* MgZnO2 in #33, (100)-oriented surface, 14.1 Å film: r²SCAN mean nearest-neighbour (NN) spacing 1.929 Å, height difference between the highest and lowest nuclei in the film 12.16 Å, shortest interatomic distance 1.852 Å
* RuFe2AlC in #123, spins up-up-down: PBEsol mean nearest-neighbour (NN) spacing 2.047 Å
* ZrMoS4 in Pm, +3% biaxial strain in the (001) plane, other dimensions held: r2SCAN+D3(BJ) mean nearest-neighbour (NN) spacing 2.471 Å, minimum first-shell distance around Mo 2.449 Å, longest Mo–X distance (X = first-shell neighbor) 2.470 Å
* TaNb2W2Mo in #65, (010)-oriented surface, 11.4 Å film: r²SCAN mean nearest-neighbour (NN) spacing 2.739 Å, height difference between the highest and lowest nuclei in the film 9.246 Å, shortest interatomic distance 2.673 Å